First-principles data

| crystal | symmetry | theory | remark | result |
|---|---|---|---|---|
| ordered SbSeBr₀.₅Cl₀.₅ | Cm, No. 8 | BEEF-vdW | - | unit cell volume 776.5 Å³; number of atoms in the cell 24 |
| SrRuO3 | I4/mcm | SevenNet-0 (machine-learned potential) | - | unit cell volume 250.9 Å³; number of atoms in the cell 20 |
| Y₃AlO₆ | R3̄, No. 148 | r2SCAN+rVV10 | - | unit cell volume (hexagonal axes) 777.0 Å³; number of formula units Z 6 |
| KH2PO3Te | Cm | DFT-PBEsol | - | unit cell volume 260.2 Å³; number of formula units Z 2; volume per atom 16.26 Å³ |
| MoBr3 | Pmmn | BLYP | it relaxed far from the starting structure | unit cell volume 1717 Å³; number of formula units Z 4 |
| Ti₂ZrMoTe₈ | P2/m, No. 10 | r2SCAN+rVV10 | doubtful | unit cell volume 337.1 Å³; number of formula units Z 1 |
| Mo₂VSnS₈ | P6̄m2, No. 187 | PBE+D3(BJ) | - | unit cell volume 218.2 Å³; number of formula units Z 1 |
| MgCu₂Zn₃ | P6₃/mmc, No. 194 | DFT-r2SCAN | - | unit cell volume 167.5 Å³; number of formula units Z 2 |
| AlInSb₂ | P4̄m2, No. 115 | PET-OMAD-S+D3(BJ) (machine-learned potential) | - | unit cell volume 122.4 Å³; number of formula units Z 1 |
| TaNbRhCu | Pmmm, No. 47 | DFT-r2SCAN | - | unit cell volume (4 atoms) 60.60 Å³ |
| Mg₃Co₆IrZnP₆ | R3̄m, No. 166 | DFT-r2SCAN | - | unit cell volume (hexagonal axes, Z = 3) 623.2 Å³ |
| HfMnO4 | P2/c | DFT-PBEsol | not the ground state | unit cell volume (12 atoms) 120.2 Å³; volume per atom 10.02 Å³ |